According to r2SCAN+rVV10, K3TmY2S6 (C2/m) has a hole eff. mass (b direction) of 0.64 mₑ, a hole effective mass along [100] of 0.64 mₑ and a hole effective mass mh* normal to the (001) plane of 3.8 mₑ.